Ta3Ba on amorphous ZrO2
functional: r2SCAN
remark: a learned potential made the glass; this method failed a lab check: effective work function on HfO₂
effective metal work function: 3.58 eV

LiIrSe2 (space group R-3m)
functional: r²SCAN+D3(BJ)
hole conductivity effective mass (directional harmonic mean): 0.974 mₑ